Simulation summary

compound, symmetry, case, functional, remark, result
Mg6ZrO8, "Fm-3m, cubic", "zirconium self-interstitial, in the growth limit that most favours this defect", r²SCAN with HSE06 band edges, "further charges may be stable; The perfect crystal gains by a distortion that a defect or a carrier set off in another calculation, so it is probably unstable at 0 K, and these numbers are for the undistorted form", defect formation energy of the +4 charge state for EF at the valence band edge -15.88 eV
Ba3NF3, "P2_1/m, monoclinic", "nitrogen self-interstitial, assuming phase equilibrium with the bulk decomposition products", r²SCAN with HSE06 band edges, -, defect formation energy of the 0 charge state for EF at the valence band edge 0.41 eV; defect formation energy of the -1 charge state for EF at the valence band edge 2.18 eV
Hg2CdZnS4, "I-42m, tetragonal", "cadmium-on-mercury antisite, in the growth limit that most favours this defect", r²SCAN with HSE06 band edges, -, defect formation energy of the +2 charge state for EF at the valence band edge 0.40 eV; defect formation energy of the 0 charge state for EF at the valence band edge -0.06 eV
SrLaGaO4, I4mm, "Fe on Ga's site, in the growth that favours it most", r²SCAN with HSE06 band edges, further charges may be stable, defect formation energy of the +2 charge state for EF at the valence band edge -3.27 eV; defect formation energy of the +1 charge state for EF at the valence band edge -1.69 eV; defect formation energy of the 0 charge state for EF at the valence band edge 0.28 eV; defect formation energy of the -1 charge state for EF at the valence band edge 4.16 eV; defect formation energy of the -2 charge state for EF at the valence band edge 9.58 eV
Li2TaNbO6, R3, "F on O's site, site 9b at 0.05 0.34 0.78, in the growth that favours it most", r²SCAN with HSE06 band edges, further charges may be stable, defect formation energy of the +1 charge state for EF at the valence band edge -3.39 eV; defect formation energy of the 0 charge state for EF at the valence band edge 0.93 eV
InGa2As3, "Cc, monoclinic", "indium vacancy, in the growth limit that most favours this defect", r²SCAN+rVV10 with HSE06 band edges, -, defect formation energy of the +1 charge state for EF at the valence band edge 2.01 eV; defect formation energy of the 0 charge state for EF at the valence band edge 2.72 eV; defect formation energy of the -1 charge state for EF at the valence band edge 3.49 eV; defect formation energy of the -3 charge state for EF at the valence band edge 4.34 eV
SrCa8As6, "R-3, rhombohedral", "arsenic self-interstitial, in the growth limit that most favours this defect", r²SCAN+rVV10 with HSE06 band edges, -, defect formation energy of the +3 charge state for EF at the valence band edge 2.12 eV; defect formation energy of the +2 charge state for EF at the valence band edge 1.83 eV; defect formation energy of the +1 charge state for EF at the valence band edge 1.77 eV; defect formation energy of the 0 charge state for EF at the valence band edge 2.52 eV; defect formation energy of the -1 charge state for EF at the valence band edge 3.27 eV; defect formation energy of the -2 charge state for EF at the valence band edge 4.51 eV
Cd3ZnS4, P-43m, "Cd on Zn's site, in the growth that favours it most", r²SCAN with HSE06 band edges, -, defect formation energy of the +2 charge state for EF at the valence band edge 0.78 eV; defect formation energy of the 0 charge state for EF at the valence band edge -0.02 eV
NaI3O8, "P-4, tetragonal", "magnesium atom occupying a sodium lattice site, Wyckoff position 1c at (0.5, 0.5, 0), chemical potentials set by the host's decomposition phases", r²SCAN with HSE06 band edges, -, defect formation energy of the +1 charge state for EF at the valence band edge -1.03 eV; defect formation energy of the 0 charge state for EF at the valence band edge 2.28 eV; defect formation energy of the -1 charge state for EF at the valence band edge 4.38 eV
LaSbS2Br2, "P2_1/c, monoclinic", "sulfur vacancy, site 4e, (x, y, z) = (0.16, 0.07, 0.81), μ limit with the lowest defect E_form", r²SCAN+rVV10 with HSE06 band edges, further charges may be stable, defect formation energy of the +2 charge state for EF at the valence band edge -1.10 eV; defect formation energy of the +1 charge state for EF at the valence band edge 0.03 eV; defect formation energy of the 0 charge state for EF at the valence band edge 1.40 eV
Zn2Te3O8, C2/c, "interstitial Te, in the growth that favours it most", r²SCAN with HSE06 band edges, further charges may be stable, defect formation energy of the +4 charge state for EF at the valence band edge -4.33 eV; defect formation energy of the +3 charge state for EF at the valence band edge -2.15 eV; defect formation energy of the +2 charge state for EF at the valence band edge -1.04 eV; defect formation energy of the +1 charge state for EF at the valence band edge 1.24 eV; defect formation energy of the 0 charge state for EF at the valence band edge 3.42 eV; defect formation energy of the -1 charge state for EF at the valence band edge 6.52 eV
indium monosulfide (InS), "Pnnm, orthorhombic", "fluorine atom occupying a sulfur lattice site, in the growth limit that most favours this defect", r²SCAN with HSE06 band edges, -, defect formation energy of the +1 charge state for EF at the valence band edge -0.78 eV; defect formation energy of the -1 charge state for EF at the valence band edge 2.66 eV